First-principles data

delafossite copper indium oxide (R-3m), external pressure of 6 GPa; GGA-PBEsol; change in volume: -4.255 %